DFT results

Formula; Space group; Method; Result
GeSiCSn; P3m1; optB88-vdW; "unit-cell volume 77.10 Å³; number of atoms in the cell 4"
TaNbC2; P-6m2; LDA; "unit-cell volume 50.69 Å³; number of formula units Z 1"